Q: What does HSE06, as a correction to r2SCAN+rVV10 give for CdZn2Se3(010) surface [Cc]?
A: The HSE06 ionization potential of the most stable surface is 6.24 eV and the depth of the HSE06 conduction band minimum below the vacuum level is 4.11 eV.